Crystal; Symmetry; Theory; Result
Ag2S; P4/nmm; r²SCAN+rVV10; "conventional cell volume 129.2 Å³; number of atoms in the cell 6; volume per atom 21.53 Å³"
GaAl₄AsSb₄; Imm2; PET-OMAD-S (machine-learned potential); "conventional cell volume 554.6 Å³; number of formula units Z 2"
Li₂TaC₂; P3̄m1; PBE; conventional cell volume (Z = 1) 52.45 Å³
Cd₂ZnSTe₂; I4̄m2; r2SCAN; conventional cell volume (12 atoms) 354.5 Å³
KHI₂; P6₃/mmc; PBEsol; conventional cell volume (Z = 2) 360.0 Å³
Sc₆Cu₅In; Cmmm; r2SCAN; "conventional cell volume 430.1 Å³; number of atoms in the cell 24"
lithium antimonide (Li₃Sb); P4/mmm; PBEsol; conventional cell volume (4 atoms) 71.70 Å³
lutetium oxyfluoride (LuOF); P2₁/c; MS0; conventional cell volume (12 atoms) 159.6 Å³
Re₂N; P6₃/mmc; r2SCAN; "conventional cell volume 68.46 Å³; number of atoms in the cell 6"
NaLi₂Se₈S; Imm2; r²SCAN+D3(BJ)-ATM; conventional cell volume (24 atoms) 560.6 Å³
SnGe7C4; P3m1; GFN1-xTB (tight binding); "conventional cell volume (12 atoms) 197.8 Å³; volume per atom 16.48 Å³"
Hg₃TeSe₂; Cc; r²SCAN+rVV10; "conventional cell volume 739.4 Å³; number of formula units Z 4"
zinc-blende ZnS; F-43m; r2SCAN; "conventional cell volume (8 atoms) 156.5 Å³; volume per atom 19.56 Å³"
Y₃AgAl₅; P6̄2m; rSCAN; conventional cell volume (9 atoms) 188.5 Å³
Sr₂Rh₇P₆; P4̄2₁m; r2SCAN; "conventional cell volume 507.3 Å³; number of atoms in the cell 30"
ZrTi₂Se₆; R3̄; HSE06+D3(BJ); "conventional cell volume (hexagonal axes) 579.1 Å³; number of atoms in the cell 27"
In2AlSbAs2; I-4m2; PET-OMat-S (machine-learned potential); "conventional cell volume (12 atoms) 354.0 Å³; volume per atom 29.50 Å³"
Cs₃TaO₈; I4̄2m; PBEsol; "conventional cell volume 446.3 Å³; number of formula units Z 2"
orthorhombic tin tungstate; -; r²SCANh; conventional cell volume (24 atoms) 329.0 Å³
rock-salt ScS; Fm-3m; PBEsol; "conventional cell volume 136.3 Å³; number of atoms in the cell 8"
spinel CoCr2O4; Fd-3m; LDA; "conventional cell volume 530.9 Å³; number of formula units Z 8; volume per atom 9.480 Å³"
SbSe2; C2/c; PBEsol; "conventional cell volume 661.9 Å³; number of formula units Z 8"
Y4As3Te; Pm-3m; r2SCAN; "conventional cell volume (8 atoms) 206.4 Å³; volume per atom 25.80 Å³"
W₂IrPt; Pmm2; r²SCAN+SOC; conventional cell volume (4 atoms) 60.08 Å³